K2Li14Zr3O14 (Immm) | r2SCAN+SOC | spin-splitting energy ΔE (VB) 0.00 meV | α (VB spin splitting) 0.00 eV Å | spin-splitting energy ΔE (CB) 0.00 meV | k-linear conduction-band spin-splitting coefficient 0.00 eV Å